1. SrRuO4 (I41/a, #88): r2SCAN rigidity modulus 27 GPa, Young modulus 73 GPa
2. ordered In1.5Al0.5S3 (R3, #146): PBEsol lowest zone-centre optic mode frequency (negative when imaginary) 68.78 cm-1
3. orthorhombic RbO(011)/rhombohedral Fe2O3(01-12): r2SCAN+rVV10 separation work 0.569 J/m², shortest interfacial contact distance 2.76 Å, interface dipole -2.98 eV
4. Y2Cu3Ga2 (C2/m): r2SCAN rigidity modulus 42.2 GPa, Young modulus 110 GPa, Poisson ratio 0.30, calculated density 6.76 g/cc, incompressibility K 90.0 GPa, universal elastic anisotropy (AU) 0.74
5. LiMnHfS4 (Imma): r2SCAN E_above_hull 26 meV/atom, crystal binding energy relative to isolated atoms 4.72 eV atom⁻¹, calculated density 4.36 g/cc, heat of formation with spin-orbit effects included -1.433 eV atom⁻¹
6. C8H8Cu2N8 (P21/c), (010) surface, ending in Cu over N, from the bulk band edges: r2SCAN+rVV10 surface electron affinity χ 2.85 eV
7. Ti2IrPdCu2Ga2 (P-4m2, #115): r2SCAN σ_abs/V for a small spherical nanoparticle in water at λ = 400–700 nm 12 μm²/μm³, σ_abs/V for a small spherical nanoparticle in water at λ = 700–1350 nm 3.8 μm²/μm³
8. hexagonal Re(0001)/t-ZrO2(101) contact: r2SCAN+rVV10 with HSE06 band edges (remark: this method failed a lab check: a barrier's change between two metals on one substrate) electron barrier height 1.72 eV, hole barrier height 3.97 eV
9. LaMgPtGe2 (I-4m2, #119): r2SCAN E_f -0.89 eV atom⁻¹
10. Li3Ti2V2O8 (C2/m, #12): HSE06 computed bandgap energy 0.97 eV
11. RhIr3ZnB3 (Pmmm, #47): r2SCAN elastic constant C11 548 GPa, elastic constant C12 143 GPa, elastic constant C13 168 GPa, elastic constant C22 485 GPa, elastic constant C23 187 GPa, elastic constant C33 360 GPa
12. La2ScAu3Ga4 (P-4m2, #115): r2SCAN EFG Vzz (La) 8.95 ×10²¹ V/m², ηQ(La) 0.73, size of the La NMR quadrupolar coupling CQ 44.6 MHz, highest NQR transition frequency for La 9.02 MHz, EFG Vzz (Sc) -0.83 ×10²¹ V/m², ηQ(Sc) 0.00